Simulation summary

According to r2SCAN, CdZnSeTe (R3m) (under biaxial strain of +1.6% in the (10-10) plane) has an out-of-plane strain ε⊥ for the (10-10) orientation of -1.409 %.